Calculated properties

Compound & Space group & Functional & Result \\
\hline
YRuP & P$\bar{6}$2m, hexagonal & DFT (r2SCAN) & unit cell volume (Z = 3) 152.8 Å³ \\
Mo$_{11}$Cr & Cmmm, orthorhombic & DFT (r2SCAN) & unit cell volume 368.8 Å³; number of formula units Z 2 \\